Calculated properties

Crystal	Space group	Case	Method	Result
BiSb₃Te₆	R3̄m	-	HSE06 + SOC	undoped conductivity over relaxation time (300 K) 0.15 ×10¹⁸ per Ω m s; undoped conductivity over relaxation time (600 K) 1.8 ×10¹⁸ per Ω m s; undoped conductivity over relaxation time (900 K) 4.9 ×10¹⁸ per Ω m s
KCu₂H₃Se₂O₁₀	C2/m	-	r2SCAN shifted to the HSE06 gap	refractive index at long wavelengths 1.72; electronic permittivity 2.96; refractive index at 589 nm 1.74; birefringence at long wavelengths 0.072; birefringence at 589 nm 0.078; Abbe number 43
Y₃CoAl₃Ge₂	P6̄2m	-	r2SCAN	field gradient Vzz (Al) -2.58 ×10²¹ V/m²; field gradient's asymmetry (Al) 0.12; quadrupole coupling size (Al) 9.16 MHz; highest NQR line (Al) 2.74 MHz; field gradient Vzz (Ge) -9.69 ×10²¹ V/m²; field gradient's asymmetry (Ge) 0.00
AuAlTe₂	Ibam	holes in the valence band	HSE06 + SOC	Seebeck coefficient at 900 K (doping 1e+18 per cm³) 546 μV/K; Seebeck coefficient at 900 K (doping 1e+19 per cm³) 350 μV/K; Seebeck coefficient at 900 K (doping 1e+20 per cm³) 174 μV/K; Seebeck coefficient at 900 K (doping 1e+21 per cm³) 72 μV/K